Simulation summary

When SnGeSiN4 (space group Pm) is calculated with PET-OMAD-S+D3(BJ) (machine-learned potential), the unit cell volume is 173.1 Å³ and the number of formula units Z is 2.
When Cu2OSe (space group I-42d) is calculated with r2SCAN, the conventional cell volume is 239.7 Å³ and the number of atoms in the cell is 16.
When ZrAg3KSe4 (space group P-43m) is calculated with HSE06, the unit cell volume (Z = 1) is 277.5 Å³.
When GaInScZr3 (space group P3m1) is calculated with MACE-MPA-0 (machine-learned potential), the volume of the unit cell (6 atoms) is 128.2 Å³ and the volume per atom is 21.37 Å³.
We ran r2SCAN on CaLaPt4 (space group C2/m) and found that its cell volume is 267.6 Å³ and its number of formula units Z is 2.
When NbHgSe3 (space group P1) is calculated with r²SCAN+rVV10, the cell volume is 2105 Å³, the number of atoms in the cell is 80 and the volume per atom is 26.31 Å³.
We ran r2SCAN on RhSrN2 (space group P4/mmm) and found that its cell volume V (Z = 1) is 70.56 Å³ and its volume per atom is 17.64 Å³.
When Al2BeSe4 (space group I-4) is calculated with r²SCAN+rVV10, the unit cell volume (Z = 2) is 309.3 Å³ and the volume per atom is 22.09 Å³.
When cadmium monosulfide (space group P6_3mc) is calculated with r2SCAN, the cell volume V (Z = 16) is 814.8 Å³.
When Bi4PbSnZnBe (space group I-4) is calculated with PBEsol, the volume of the unit cell is 523.6 Å³ and the number of formula units Z is 2.
We ran r²SCAN+U on Cu3AsO3 (space group R3c) and found that its volume of the conventional unit cell (hexagonal axes, Z = 24) is 2478 Å³ and its volume per atom is 14.75 Å³.
When MoGa6Al7Sb7As7 (space group R3) is calculated with r²SCAN+rVV10, the volume of the conventional unit cell (hexagonal axes) is 2179 Å³ and the number of formula units Z is 3.
When Li4Zr3S8 (space group R-3m) is calculated with r2SCAN, the unit cell volume (hexagonal axes, Z = 3) is 920.2 Å³ and the volume per atom is 20.45 Å³.
When Ga2LaMg (space group P4/mmm) is calculated with r2SCAN, the unit cell volume is 93.10 Å³ and the number of formula units Z is 1.
When ZnRh5V4 (space group P4/mmm) is calculated with r2SCAN, the unit cell volume is 135.5 Å³, the number of atoms in the cell is 10 and the volume per atom is 13.55 Å³.
When RbPS2F2 (space group C2/c) is calculated with r²SCAN+rVV10, the unit cell volume (Z = 4) is 556.8 Å³.